Calculated properties

With r2SCAN and r2SCAN+rVV10, we obtain for Tl3NbS4 (No. 217) an electronic permittivity of 6.71, an ionic permittivity of 11.0, a refractive index of 2.59, a birefringence of 0.000, a reflectance below the gap of 0.196 and an electronic polarisability of 34.9 Å³ per formula unit. Calculations on KNaTe (Pnma) with HSE06 hybrid DFT yield an electronic permittivity of 4.01, a refractive index of 2.00, a birefringence of 0.007, a reflectance below the gap of 0.111 and an electronic polarisability of 11.9 Å³ per formula unit. Calculations on CsFeCl3·2H2O (Pcca) with HSE06 hybrid DFT yield an electronic permittivity of 2.68, a refractive index of 1.64, a birefringence of 0.088, a reflectance below the gap of 0.058 and an electronic polarisability of 15.9 Å³ per formula unit. With r2SCAN+U and HSE06, we obtain for LiMoP2O7 (No. 4) an electronic permittivity of 2.77, an ionic permittivity of 2.94, a refractive index of 1.66, a birefringence of 0.047, a reflectance below the gap of 0.062 and an electronic polarisability of 12.3 Å³ per formula unit. Calculations on K2Ti2O5 (potassium dititanate) (No. 12) with HSE06 hybrid DFT yield an electronic permittivity of 3.13, a lowest optical vibration at Γ of 2 cm⁻¹ and a highest vibration at Γ, with the longitudinal shift of 962 cm⁻¹. Calculations on K3LuSi2O7 (No. 194) with HSE06 hybrid DFT yield an electronic permittivity of 2.56, a refractive index of 1.60, a birefringence of 0.010, a reflectance below the gap of 0.053 and an electronic polarisability of 16.2 Å³ per formula unit. Calculations on AlGeTe (R-3m) with HSE06 hybrid DFT yield an electronic permittivity of 8.71, a refractive index of 2.95, a birefringence of 0.484, a reflectance below the gap of 0.244 and an electronic polarisability of 14.5 Å³ per formula unit. With HSE06 hybrid DFT, we obtain for Sr2ZnReO6 (No. 87) an electronic permittivity of 4.68, a refractive index of 2.16, a birefringence of 0.040, a reflectance below the gap of 0.135 and an electronic polarisability of 16.3 Å³ per formula unit. With r2SCANh, we obtain for GaAs3O6 (No. 36) an electronic permittivity of 3.41, a lowest optical vibration at Γ of 29 cm⁻¹ and a highest vibration at Γ, with the longitudinal shift of 883 cm⁻¹. Calculations on Ba3Hf2O7 (No. 139) with r2SCAN meta-GGA yield an electronic permittivity of 4.16, an ionic permittivity of 26.0, a refractive index of 2.04, a birefringence of 0.012, a reflectance below the gap of 0.117 and an electronic polarisability of 23.3 Å³ per formula unit. Calculations on Sr2CoTeO6 (No. 2) with HSE06 hybrid DFT yield an electronic permittivity of 3.80, a refractive index of 1.95, a birefringence of 0.014, a reflectance below the gap of 0.104 and an electronic polarisability of 14.5 Å³ per formula unit. Calculations on Y3FeAlS7 (P63) with r2SCAN and HSE06 yield an electronic permittivity of 6.31, an ionic permittivity of 9.40, a refractive index of 2.51, a birefringence of 0.030, a reflectance below the gap of 0.185 and an electronic polarisability of 37.6 Å³ per formula unit.